We ran r²SCAN on ordered Sn₀.₅Ge₀.₂₅Si₀.₂₅ (Pmm2) (at 1 GPa) and found that its longest center-to-vertex distance in the Si coordination polyhedron is 2.593 Å and its dilatation ΔV/V is -1.651 %.